Calculated properties

When a (001)-oriented monoclinic K₃Ho(PO₄)₂ surface (P2₁/m) (top layer O, then K, from the bulk band edges) is calculated with HSE06 (remark: 4f levels left out), the surface electron affinity (EA) is -1.57 eV.

We ran r2SCAN on a (101)-oriented tetragonal Hf₂Pt₂InSb surface (I4̄2d) (top layer half a layer of Pt, then HfSb, from the bulk band edges) and found that its surface electron affinity (EA) is 3.37 eV.

We ran r2SCAN on a (001)-oriented orthorhombic Ba₂PdO₃ surface (Immm) (top layer O, then Ba, from the bulk band edges) and found that its surface electron affinity (EA) is 2.07 eV.

We ran r2SCAN on the (021) surface of InGa7N8 (Cm) (ending in InGa3N4 over N, from the bulk band edges) and found that its surface electron affinity (EA) is 3.65 eV.

When a (010)-oriented monoclinic Cu₂SiSe₃ surface (Cc) (top layer CuSiSe₂, then CuSe, from the bulk band edges) is calculated with r2SCAN, the surface electron affinity (EA) is 4.33 eV.

We ran r2SCAN+rVV10 on the (100) surface of In4As3P (Pmm2) (ending in In2As2 over In2AsP, from the bulk band edges) and found that its surface electron affinity (EA) is 4.81 eV.

We ran HSE06 on a (110)-oriented orthorhombic CsBeAsO₄ surface (Pna2₁) (top layer half a layer of O, then 2 Cs, from the bulk band edges) and found that its surface electron affinity (EA) is 1.00 eV.

When a (201̄)-oriented monoclinic Zr₂O(AsO₄)₂ surface (C2/m) (top layer O, then O and As, from the bulk band edges) is calculated with HSE06, the surface electron affinity (EA) is 2.88 eV.

We ran HSE06 on a (001)-oriented monoclinic AuGeP surface (C2) (top layer Ge, then Au, from the bulk band edges) and found that its surface electron affinity (EA) is 4.10 eV.

When a (100)-oriented orthorhombic Ba₅ZrN₄F₂ surface (Amm2) (top layer half a layer of BaF₂, then Ba₂N, from the bulk band edges) is calculated with HSE06, the surface electron affinity (EA) is 0.30 eV.

When a (011)-oriented orthorhombic LiTbO₂ surface (Pnma) (top layer O, then Li, from the bulk band edges) is calculated with r2SCAN (remark: 4f levels left out), the surface electron affinity (EA) is 0.51 eV.

We ran r2SCAN+U on the (100) surface of IrV3O9 (C2/c) (ending in half a plane of Ir over O, from the bulk band edges) and found that its surface electron affinity (EA) is 5.87 eV.

When the (110) surface of rock-salt MnO (Fm-3m) (ending in MnO over MnO, from the bulk band edges) is calculated with HSE06, the surface electron affinity (EA) is 1.99 eV.

We ran HSE06 on a (010)-oriented orthorhombic Cu₂SiSeTe₂ surface (Cmc2₁) (slab thickness = 10.5 Å) and found that its surface electron affinity (EA) is 4.74 eV.

We ran HSE06 on the (210) surface of cubic perovskite KMnF3 (Pm-3m) (ending in KF over MnF2, from the bulk band edges) and found that its surface electron affinity (EA) is 0.16 eV.

When a (110)-oriented cubic yttrium oxyfluoride surface (F4̄3m) (top layer half a layer of YOF, then YOF, from the bulk band edges) is calculated with HSE06, the surface electron affinity (EA) is -0.50 eV.

When the (101̄0) surface of hexagonal La₃WO₆(BO₃) (P6₃) (top layer 2 O, then O, from the bulk band edges) is calculated with r2SCAN, the surface electron affinity (EA) is 3.43 eV.

When the (100) surface of TlPrMo2O8 (P4/nnc) (ending in 2 O over 2 O and TlPrMo2, from the bulk band edges) is calculated with HSE06 (remark: 4f levels left out), the surface electron affinity (EA) is 3.43 eV.

We ran r2SCAN on a (111)-oriented monoclinic GdCu₂O₄ surface (C2/c) (top layer O, then O and GdO, from the bulk band edges) and found that its surface electron affinity (EA) is 4.83 eV.

When a film with its surfaces parallel to the (100) planes of SrAl₂Te₄ (approximately 12 Å thick, indexed in the ordered unit cell, with Se on the outermost Te sites) is calculated with HSE06, the electron affinity (EA) is 3.21 eV.

When a two-dimensional structure of monoclinic BiSBr (bismuth sulfobromide) (P2₁/m) (5 monolayers) is calculated with TASK, the surface electron affinity (EA) is 4.21 eV.

We ran r2SCAN on a (010)-oriented monoclinic CrSnO₄ surface (P2₁/c) (top layer O, then O and CrSn, from the bulk band edges) and found that its surface electron affinity (EA) is 6.31 eV.

We ran HSE06 on the (01-18) surface of Ge3As2Se6 (R-3m) (ending in Se over As, from the bulk band edges) and found that its surface electron affinity (EA) is 4.05 eV.

We ran r2SCAN on the (100) surface of cubic Bi₁₂SiO₂₀ (bismuth silicon oxide) (I23) (top layer 2 O, then 4 Bi, from the bulk band edges) and found that its surface electron affinity (EA) is 2.64 eV.

We ran r2SCAN on the (111) surface of half-Heusler NbRuSb (F-43m) (ending in Nb over Ru, from the bulk band edges) and found that its surface electron affinity (EA) is 3.10 eV.

We ran r2SCAN+rVV10 on the (011) surface of CsDyZnSe3 (Cmcm) (ending in Zn over Se, Se, Se and Cs, from the bulk band edges) (remark: 4f levels left out) and found that its surface electron affinity (EA) is 2.85 eV.

We ran r2SCAN on a (100)-oriented cubic ThPtSn surface (F4̄3m) (top layer ThSn, then Pt, from the bulk band edges) and found that its surface electron affinity (EA) is 2.99 eV.

When a (011)-oriented triclinic NbVF₆ surface (P1̄) (top layer F, then 2 F, from the bulk band edges) is calculated with HSE06, the surface electron affinity (EA) is 3.93 eV.

When a (010)-oriented monoclinic TlHClBr surface (Cm) (slab thickness = 12.5 Å) is calculated with HLE17, the surface electron affinity (EA) is 2.74 eV.

We ran r2SCAN+D3(BJ) on a two-dimensional structure of lizardite-1T (Mg₃H₄Si₂O₉) (2 monolayers) (remark: doubtful) and found that its surface electron affinity (EA) is 0.49 eV.

We ran HSE06 on a (010)-oriented orthorhombic MgCd₃Te₄ surface (Amm2) (top layer MgCdTe₂, then Cd₂Te₂, from the bulk band edges) and found that its surface electron affinity (EA) is 3.93 eV.

When a (110)-oriented monoclinic Ca₃Al₂As₄ surface (C2/c) (top layer As, then Al, from the bulk band edges) is calculated with HSE06, the surface electron affinity (EA) is 2.39 eV.